FeTiTaO6 in P42nm was studied in r2SCAN+U and HSE06, where its maximum squared thickness-shear coupling factor equals 0.3 %, its maximum e31,f of a clamped film equals 0.48 C/m² and its maximum thin-film energy harvesting figure of merit equals 0.45 GPa. Within DFT-r2SCAN, Al3Ca3SbSi2O14 in P321, no. 150 is found to have a maximum squared thickness-shear coupling factor of 3.8 %, a maximum e31,f of a clamped film of 0.81 C/m² and a maximum thin-film energy harvesting figure of merit of 5.5 GPa. Within DFT-r2SCAN, La6ZnGe2S14 in P3 is found to have a maximum squared thickness-shear coupling factor of 4.9 %, a maximum e31,f of a clamped film of 0.75 C/m² and a maximum thin-film energy harvesting figure of merit of 2.1 GPa. Within r2SCAN+U and HSE06, Mn3B7O13F in R3c is found to have a maximum squared thickness-shear coupling factor of 1.6 %, a maximum e31,f of a clamped film of 0.35 C/m² and a maximum thin-film energy harvesting figure of merit of 2.0 GPa. SnMg3SrN4 in Cm, no. 8 was studied in DFT-r2SCAN, where its maximum squared thickness-shear coupling factor equals 8.6 %, its maximum e31,f of a clamped film equals 1.10 C/m² and its maximum thin-film energy harvesting figure of merit equals 7.6 GPa. Ni2ScSbO6 in R3 was studied in PBEsol+U, where its maximum squared thickness-shear coupling factor equals 1.9 %, its maximum e31,f of a clamped film equals 0.51 C/m² and its maximum thin-film energy harvesting figure of merit equals 2.3 GPa. Within r2SCAN+rVV10 and r2SCAN, In3AsSe3 in Pmn21, no. 31 is found to have a maximum squared thickness-shear coupling factor of 4.4 %, a maximum e31,f of a clamped film of 0.25 C/m² and a maximum thin-film energy harvesting figure of merit of 0.66 GPa. Within DFT-r2SCAN, BeO (beryllium oxide) in F-43m, no. 216 is found to have a maximum squared thickness-shear coupling factor of 0.0 %, a maximum e31,f of a clamped film of 0.05 C/m² and a maximum thin-film energy harvesting figure of merit of 0 GPa. GdY15O24 in C2 was studied in r2SCAN and HSE06, where its maximum squared thickness-shear coupling factor equals 0.0 %, its maximum e31,f of a clamped film equals 0.00 C/m² and its maximum thin-film energy harvesting figure of merit equals 0 GPa. WO3 (tungsten trioxide) in P212121, no. 19 was studied in DFT-r2SCAN, where its maximum squared thickness-shear coupling factor equals 0.4 %, its maximum e31,f of a clamped film equals 0.33 C/m² and its maximum thin-film energy harvesting figure of merit equals 0.3 GPa. Within r2SCAN+U and HSE06, CrNb3P6O24 in R3, no. 146 is found to have a maximum squared thickness-shear coupling factor of 0.3 %, a maximum e31,f of a clamped film of 0.15 C/m² and a maximum thin-film energy harvesting figure of merit of 0.23 GPa. Within DFT-r2SCAN, La2GeMoO8 in I-4, no. 82 is found to have a maximum squared thickness-shear coupling factor of 16.0 %, a maximum e31,f of a clamped film of 1.55 C/m² and a maximum thin-film energy harvesting figure of merit of 16.0 GPa. Within DFT-r2SCAN, hexagonal bismuth phosphate in P3121, no. 152 is found to have a maximum squared thickness-shear coupling factor of 23.7 %, a maximum e31,f of a clamped film of 1.93 C/m² and a maximum thin-film energy harvesting figure of merit of 17.9 GPa. Within DFT-r2SCAN, alpha-gallium phosphate is found to have a maximum squared thickness-shear coupling factor of 4.5 %, a maximum e31,f of a clamped film of 0.33 C/m² and a maximum thin-film energy harvesting figure of merit of 2.2 GPa. wurtzite BeSe in P63mc was studied in DFT-r2SCAN, where its maximum squared thickness-shear coupling factor equals 0.8 %, its maximum e31,f of a clamped film equals 0.21 C/m² and its maximum thin-film energy harvesting figure of merit equals 0.68 GPa. Within r2SCAN+rVV10 and r2SCAN, Ca3GeSe4 in Pmm2 is found to have a maximum squared thickness-shear coupling factor of 9.5 %, a maximum e31,f of a clamped film of 1.19 C/m² and a maximum thin-film energy harvesting figure of merit of 4.5 GPa.